DFT results

monoclinic Bi5CuS8 (C2, No. 5) / r2SCAN meta-GGA / shear modulus G 22.4 GPa / elastic modulus (E) 57.5 GPa / Poisson ratio 0.28 / ρ 6.54 g/cc / bulk modulus B 43.2 GPa / elastic anisotropy index Aᵁ 0.79
monoclinic Au2Ca2In3 (C2/m, No. 12) / r2SCAN meta-GGA / shear modulus G 24.2 GPa / elastic modulus (E) 64.1 GPa / Poisson ratio 0.32 / ρ 8.02 g/cc / bulk modulus B 60.0 GPa / elastic anisotropy index Aᵁ 0.32